First-principles data

cubic FeCo(110)/cubic BAs(110) interface by r²SCAN+rVV10 => shortest nearest-neighbor distance across the interface 2.20 Å, interface dipole Δ 0.222 eV
Fm-3m Ir(111) on R-3c AlF3(0001) by r²SCAN+rVV10 => shortest nearest-neighbor distance across the interface 2.14 Å, interface dipole Δ -2.09 eV
fcc Rh(100)/sulvanite-type Cu3TaTe4(100) interface by r²SCAN+rVV10 => shortest nearest-neighbor distance across the interface 2.57 Å, interface dipole Δ 0.629 eV
Pm-3m SrHg(111) on P63mc AlN(11-20) by r²SCAN+rVV10 => shortest nearest-neighbor distance across the interface 2.51 Å, interface dipole Δ -0.973 eV
cubic BaNbO3(100)/trigonal CaZn2P2(0001) interface by r²SCAN+rVV10 => shortest nearest-neighbor distance across the interface 2.06 Å, interface dipole Δ -1.32 eV
P42/mnm TaO2(100) on P2/c InTaO4(010) by r²SCAN+rVV10 => shortest nearest-neighbor distance across the interface 1.97 Å, interface dipole Δ 1.10 eV
rhombohedral Ga2O3(01-12)/cubic Cu3NbS4(110) interface by r²SCAN+rVV10 => shortest nearest-neighbor distance across the interface 1.91 Å
P63/mmc Mg(10-11) on P6222 CrSi2(10-10) by r²SCAN+rVV10 => shortest nearest-neighbor distance across the interface 2.60 Å, interface dipole Δ 0.198 eV
Pm-3m LaPd3(111) on Pnma SnS(100) by r²SCAN+rVV10 => shortest nearest-neighbor distance across the interface 2.56 Å, interface dipole Δ -0.346 eV
bcc W(110)/rhombohedral InSe(0001) interface by r²SCAN+rVV10 => shortest nearest-neighbor distance across the interface 2.50 Å, interface dipole Δ -0.387 eV
hexagonal Ni3N(0001)/cubic C(111) interface by r²SCAN+rVV10 => shortest nearest-neighbor distance across the interface 1.94 Å
cubic TbHg(110)/cubic BaF2(111) interface, lattice match 2 by r²SCAN+rVV10 => shortest nearest-neighbor distance across the interface 2.15 Å, interface dipole Δ 1.49 eV
cubic Ir(100)/α-Bi2Ti4O11(100) interface by r²SCAN+rVV10 => shortest nearest-neighbor distance across the interface 2.05 Å, interface dipole Δ 1.25 eV
cubic AuZn(111)/hexagonal BN(0001) interface by r²SCAN+rVV10 => shortest nearest-neighbor distance across the interface 3.04 Å, interface dipole Δ 0.92 eV
hexagonal Ti(10-10)/rhombohedral Al2O3(01-12) interface, lattice match 2 by r²SCAN+rVV10 => shortest nearest-neighbor distance across the interface 1.94 Å, interface dipole Δ 0.626 eV
cubic ScSb(100)/hexagonal MoTe2(0001) interface by r²SCAN+rVV10 => shortest nearest-neighbor distance across the interface 3.76 Å, interface dipole Δ 0.05 eV
413 MAX phase AlTi4N3(0001)/emplectite BiCuS2(001) interface by r²SCAN+rVV10 => shortest nearest-neighbor distance across the interface 2.32 Å, interface dipole Δ -0.02 eV
Pnma Ni2Si(100) on P63mc CdS(11-20) by r²SCAN+rVV10 => shortest nearest-neighbor distance across the interface 2.20 Å, interface dipole Δ 0.01 eV
bcc Nb(100)/rhombohedral CuAlO2(01-12) interface by r²SCAN+rVV10 => shortest nearest-neighbor distance across the interface 2.06 Å, interface dipole Δ 0.22 eV
Cmcm TaB(010) on Fm-3m ScN(100) by r²SCAN+rVV10 => shortest nearest-neighbor distance across the interface 2.07 Å, interface dipole Δ 1.04 eV
fcc Pt(100)/cubic KMgF3(100) interface by r²SCAN+rVV10 => shortest nearest-neighbor distance across the interface 2.70 Å, interface dipole Δ 0.938 eV
I4/mmm Mn2Au(110) on P63/mmc InSe(0001) by r²SCAN+rVV10 => shortest nearest-neighbor distance across the interface 2.49 Å
fcc Ac(100)/hexagonal BeO(10-10) interface by r²SCAN+rVV10 => shortest nearest-neighbor distance across the interface 2.75 Å, interface dipole Δ -0.06 eV
orthorhombic TiSi(110)/cubic BaO(100) interface by r²SCAN+rVV10 => shortest nearest-neighbor distance across the interface 1.75 Å, interface dipole Δ 3.14 eV
cubic TaC(100)/rhombohedral RbDyS2(11-20) interface by r²SCAN+rVV10 => shortest nearest-neighbor distance across the interface 2.67 Å, interface dipole Δ 0.75 eV
hexagonal Be(0001)/tetragonal CuAlSe2(110) interface by r²SCAN+rVV10 => shortest nearest-neighbor distance across the interface 2.20 Å, interface dipole Δ 0.88 eV
tetragonal Mo3B2(201)/cubic PbS(110) interface by r²SCAN+rVV10 => shortest nearest-neighbor distance across the interface 2.41 Å, interface dipole Δ 0.717 eV
P63/mmc Ti2GaN(0001) on P63mc CdSe(0001)A by r²SCAN+rVV10 => shortest nearest-neighbor distance across the interface 2.47 Å, interface dipole Δ 0.59 eV
cubic VN(100)/rhombohedral LaCuO2(01-12) interface by r²SCAN+rVV10 => shortest nearest-neighbor distance across the interface 2.04 Å, interface dipole Δ 0.82 eV
I-43d Y2C3(110) on P42/mnm SnO2(100) by r²SCAN+rVV10 => shortest nearest-neighbor distance across the interface 2.09 Å, interface dipole Δ -3.00 eV
tetragonal NbAs(001)/tetragonal ZrO2(001) interface by r²SCAN+rVV10 => shortest nearest-neighbor distance across the interface 2.06 Å
hexagonal Zr5Ge3(10-10)/tetragonal FePt(001) interface by r²SCAN+rVV10 => shortest nearest-neighbor distance across the interface 2.42 Å